We ran hybrid DFT (HSE06) on a (001)-oriented slab of Sc5Si2Te2 (≈11-Å-thick layer with the outermost Sc substituted by Ga, indices in the ordered crystal's lattice basis) and found that its calculated Eg is 0.00 eV.
We ran DFT (r2SCAN) on Pu(SeO3)2 (No. 14) and found that its net spin moment is 0.44 μ_B/atom.
We ran DFT (r2SCAN) on K4OsO5 (No. 5) and found that its calculated smallest valence-to-conduction band separation at the same k-point is 1.34 eV and its bandgap calculated with spin–orbit coupling (SOC) is 1.04 eV.
We ran DFT (r2SCAN) on PbMgF6 (No. 148) and found that its frequency of the strongest IR mode is 519 cm^-1, its band strength A of the most intense IR absorption is 673 km/mol, its total infrared intensity is 1953 km/mol and its highest longitudinal-optic (LO) polar mode frequency is 607 cm^-1.
We ran hybrid DFT (HSE06) on Mg3Be6Ga8Al2N16 (No. 164) and found that its calculated Eg is 3.92 eV.
When GeAsTe (No. 52) (at T = 600 K) is calculated with r2SCAN+rVV10, the median vg (heat carriers, highest-κ direction) is 1.3 km/s and the median lifetime of the phonons responsible for heat conduction along the easiest heat-flow direction is 10 ps.
When the tetragonal Sn(110)/cubic ZnS(110) interface is calculated with r2SCAN+rVV10, the minimum interfacial distance is 2.59 Å and the interfacial dipole shift is -0.580 eV.
When Ra2ZnReO6 (No. 225) is calculated with DFT (r2SCAN), the Vzz at the Ra nucleus is 0.00 ×10²¹ V/m², the Vzz at the Zn nucleus is 0.00 ×10²¹ V/m², the Vzz at the Re nucleus is 0.00 ×10²¹ V/m², the Vzz at the O nucleus is 5.38 ×10²¹ V/m², the ηQ(O) is 0.00 and the size of the O NMR quadrupolar coupling CQ is 3.33 MHz.